r2SCAN gives K₂UTiO₆ (space group Fm3̄m) an electron DOS mass mde of 47 m0, a NC (300 K) of 8.1e+21 per cm³, a gap to the next-higher conduction band of 0.26 eV, a mh* of 3.2 m0, a mdh* of 21 m0 and an effective density of states in the valence band at 300 K of 2.4e+21 per cm³.

r2SCAN+rVV10 predicts that C4H8ClNO2S (space group P21/c) has an electron DOS mass mde of 8.5 m0, a NC (300 K) of 6.2e+20 per cm³, a gap to the next-higher conduction band of 0.00 eV, a mh* of 5.8 m0, a mdh* of 12 m0 and an effective density of states in the valence band at 300 K of 1.1e+21 per cm³.

r2SCAN gives Cs2PbHgF6 (space group Fm-3m) an electron DOS mass mde of 1.6 m0, a NC (300 K) of 4.9e+19 per cm³, a gap to the next-higher conduction band of 2.98 eV, a mh* of 0.77 m0, a mdh* of 2.2 m0 and an effective density of states in the valence band at 300 K of 8.3e+19 per cm³.

r2SCAN+rVV10 predicts that BaErAgSe₃ (space group Cmcm) has an electron DOS mass mde of 0.70 m0, a NC (300 K) of 1.5e+19 per cm³, a gap to the next-higher conduction band of 0.35 eV, a mh* of 0.62 m0, a mdh* of 0.68 m0 and an effective density of states in the valence band at 300 K of 1.4e+19 per cm³.

r2SCAN predicts that Cs₂Ag(CO₃)₂ (space group C2/m) has an electron DOS mass mde of 6.8 m0, a NC (300 K) of 4.4e+20 per cm³, an energy separation to the next conduction band of the same spin of 3.69 eV, a mh* of 0.46 m0, a mdh* of 6.0 m0 and an effective density of states in the valence band at 300 K of 3.7e+20 per cm³.

r2SCAN gives Pr₂Ge₂O₇ (space group P1) an electron DOS mass mde of 0.45 m0, a NC (300 K) of 7.6e+18 per cm³, a gap to the next-higher conduction band of 0.73 eV, a mh* of 12 m0, a mdh* of 13 m0 and an effective density of states in the valence band at 300 K of 1.2e+21 per cm³.

r2SCAN+rVV10 predicts that C₁₄H₁₂CuN₂O₈S₂ (space group P1̄) has an electron DOS mass mde of 14 m0, a NC (300 K) of 1.3e+21 per cm³, an energy separation to the next conduction band of the same spin of 1.38 eV, an E_CBM(opposite spin) − E_CBM of 1.40 eV, a mh* of 12 m0 and a mdh* of 5.5 m0.

r2SCAN+rVV10 predicts that Fr2AgSbCl6 (space group Fm-3m) has an electron DOS mass mde of 0.93 m0, a NC (300 K) of 2.2e+19 per cm³, a gap to the next-higher conduction band of 1.85 eV, a mh* of 0.43 m0, a mdh* of 1.2 m0 and an effective density of states in the valence band at 300 K of 3.1e+19 per cm³.

r2SCAN+rVV10 gives C₆H₄N₂O₇ (space group P2₁) an electron DOS mass mde of 12 m0, a NC (300 K) of 1e+21 per cm³, a gap to the next-higher conduction band of 0.00 eV, a mh* of 7.3 m0, a mdh* of 11 m0 and an effective density of states in the valence band at 300 K of 9.4e+20 per cm³.

r2SCAN+U gives Ni₂MnSnO₆ (space group R3) an electron DOS mass mde of 3.6 m0, a NC (300 K) of 1.7e+20 per cm³, an energy separation to the next conduction band of the same spin of 0.55 eV, an E_CBM(opposite spin) − E_CBM of 0.98 eV, a mh* of 5.4 m0 and a mdh* of 11 m0.

r2SCAN+rVV10 predicts that Rb₂CePmS₄ (space group P2/m) has an electron DOS mass mde of 0.76 m0, a NC (300 K) of 1.7e+19 per cm³, an energy separation to the next conduction band of the same spin of 0.02 eV, an E_CBM(opposite spin) − E_CBM of 0.06 eV, a mdh* of 14 m0 and an effective density of states in the valence band at 300 K of 1.4e+21 per cm³.

r2SCAN predicts that Ba2BeN2 (space group I4/mmm) has an electron DOS mass mde of 3.0 m0, a NC (300 K) of 1.3e+20 per cm³, a gap to the next-higher conduction band of 1.18 eV, a mh* of 0.91 m0, a mdh* of 2.5 m0 and an effective density of states in the valence band at 300 K of 9.7e+19 per cm³.

r2SCAN+rVV10 gives Rb₃K₂AuBi₂ (space group R3̄m) an electron DOS mass mde of 0.17 m0, a NC (300 K) of 1.8e+18 per cm³, a gap to the next-higher conduction band of 1.43 eV, a mh* of 1.8 m0, a mdh* of 3.5 m0 and an effective density of states in the valence band at 300 K of 1.6e+20 per cm³.

r2SCAN gives BeAs2 (space group C2/c) an electron DOS mass mde of 1.2 m0, a NC (300 K) of 3.5e+19 per cm³, a gap to the next-higher conduction band of 0.05 eV, a mh* of 0.27 m0, a mdh* of 0.63 m0 and an effective density of states in the valence band at 300 K of 1.2e+19 per cm³.

r2SCAN+rVV10 predicts that C₁₂H₁₇NO₃ (space group P1̄) has an electron DOS mass mde of 13 m0, a NC (300 K) of 1.2e+21 per cm³, a gap to the next-higher conduction band of 0.11 eV, a mdh* of 21 m0, an effective density of states in the valence band at 300 K of 2.4e+21 per cm³ and an energy offset between the first and second valence bands of 0.33 eV.

r2SCAN+rVV10 gives BaSrSiSe4 (space group P21/m) an electron DOS mass mde of 0.74 m0, a NC (300 K) of 1.6e+19 per cm³, a gap to the next-higher conduction band of 0.25 eV, a mh* of 0.74 m0, a mdh* of 2.4 m0 and an effective density of states in the valence band at 300 K of 9.3e+19 per cm³.

r2SCAN+U predicts that InTiMoO₆ (space group P4₂nm) has an electron DOS mass mde of 5.6 m0, a NC (300 K) of 3.4e+20 per cm³, an energy separation to the next conduction band of the same spin of 0.00 eV, a mh* of 16 m0, a mdh* of 19 m0 and an effective density of states in the valence band at 300 K of 2e+21 per cm³.

r2SCAN gives Tl2Zn(SeO4)2·6H2O (space group P21/c) an electron DOS mass mde of 1.2 m0, a NC (300 K) of 3.4e+19 per cm³, a gap to the next-higher conduction band of 0.02 eV, a mh* of 4.5 m0, a mdh* of 4.9 m0 and an effective density of states in the valence band at 300 K of 2.7e+20 per cm³.

r2SCAN+rVV10 predicts that Cs3YU2Te6 (space group C2/m) has an electron DOS mass mde of 0.68 m0, a NC (300 K) of 1.4e+19 per cm³, an energy separation to the next conduction band of the same spin of 0.27 eV, an E_CBM(opposite spin) − E_CBM of 0.26 eV, a mh* of 7.6 m0 and a mdh* of 9.0 m0.

r2SCAN+U gives ZnMnO₂ (space group Pna2₁) an electron DOS mass mde of 0.28 m0, a NC (300 K) of 3.8e+18 per cm³, an energy separation to the next conduction band of the same spin of 3.47 eV, a mh* of 3.1 m0, a mdh* of 6.4 m0 and an effective density of states in the valence band at 300 K of 4.1e+20 per cm³.

r2SCAN predicts that PrCuO₂ (space group R3̄m) has an electron DOS mass mde of 1.5 m0, a NC (300 K) of 4.7e+19 per cm³, a gap to the next-higher conduction band of 1.49 eV, a mh* of 2.1 m0, a mdh* of 4.7 m0 and an effective density of states in the valence band at 300 K of 2.5e+20 per cm³.

r2SCAN+rVV10 gives Rb₂EuCdBi₂ (space group P4̄m2) an electron DOS mass mde of 0.61 m0, a NC (300 K) of 1.2e+19 per cm³, an energy separation to the next conduction band of the same spin of 0.86 eV and a valence-band separation Ev1 − Ev2 within the VBM spin channel of 0.00 eV.

r2SCAN gives SiO2 (space group P-1) an electron DOS mass mde of 0.65 m0, a NC (300 K) of 1.3e+19 per cm³, a gap to the next-higher conduction band of 0.51 eV, a mh* of 15 m0, a mdh* of 6.7 m0 and an effective density of states in the valence band at 300 K of 4.4e+20 per cm³.

r2SCAN+U predicts that Ni₃Sb₄O₆F₆ (space group I4̄3m) has an electron DOS mass mde of 0.86 m0, a NC (300 K) of 2e+19 per cm³, an energy separation to the next conduction band of the same spin of 0.00 eV, a mh* of 12 m0, a mdh* of 17 m0 and an effective density of states in the valence band at 300 K of 1.7e+21 per cm³.

r2SCAN predicts that Li₂PtH₄ (space group I4/mmm) has an electron DOS mass mde of 0.62 m0, a NC (300 K) of 1.2e+19 per cm³, a mh* of 1.7 m0, a mdh* of 6.5 m0, an effective density of states in the valence band at 300 K of 4.2e+20 per cm³ and an energy offset between the first and second valence bands of 0.40 eV.

r2SCAN gives Ba₂SnIr₃O₁₂ (space group C2) an electron DOS mass mde of 4.7 m0, a NC (300 K) of 2.6e+20 per cm³, an energy separation to the next conduction band of the same spin of 0.04 eV, a mh* of 5.5 m0, a mdh* of 11 m0 and an effective density of states in the valence band at 300 K of 9.3e+20 per cm³.

r2SCAN gives TlAgMg₂S₄ (space group I4̄2m) an electron DOS mass mde of 0.24 m0, a NC (300 K) of 3e+18 per cm³, a gap to the next-higher conduction band of 2.37 eV, a mh* of 1.3 m0, a mdh* of 2.7 m0 and an effective density of states in the valence band at 300 K of 1.1e+20 per cm³.

r2SCAN gives MgPuO₄ (space group P2₁/c) an electron DOS mass mde of 4.4 m0, a NC (300 K) of 2.3e+20 per cm³, an energy separation to the next conduction band of the same spin of 0.09 eV, an E_CBM(opposite spin) − E_CBM of 0.83 eV, a mh* of 4.6 m0 and a mdh* of 3.1 m0.

r2SCAN+rVV10 gives PbYSbI₂ (space group P3m1) an electron DOS mass mde of 3.7 m0, a NC (300 K) of 1.8e+20 per cm³, a gap to the next-higher conduction band of 1.19 eV, a mh* of 0.51 m0, a mdh* of 0.48 m0 and an effective density of states in the valence band at 300 K of 8.2e+18 per cm³.

r2SCAN+rVV10 gives K₃AuSe₂ (space group R3̄c) an electron DOS mass mde of 0.54 m0, a NC (300 K) of 9.9e+18 per cm³, a gap to the next-higher conduction band of 0.80 eV, a mh* of 5.4 m0, a mdh* of 11 m0 and an effective density of states in the valence band at 300 K of 9.6e+20 per cm³.

r2SCAN+rVV10 gives Y₃In₃USe₈ (space group R3̄m) an electron DOS mass mde of 7.9 m0, a NC (300 K) of 5.6e+20 per cm³, an energy separation to the next conduction band of the same spin of 0.09 eV, a mh* of 0.33 m0, a mdh* of 0.37 m0 and an effective density of states in the valence band at 300 K of 5.7e+18 per cm³.

r2SCAN gives K₂PaF₆ (space group P4₂/mnm) an electron DOS mass mde of 2.7 m0, a NC (300 K) of 1.1e+20 per cm³, an energy separation to the next conduction band of the same spin of 0.00 eV, an E_CBM(opposite spin) − E_CBM of 0.06 eV, a mdh* of 24 m0 and an effective density of states in the valence band at 300 K of 2.9e+21 per cm³.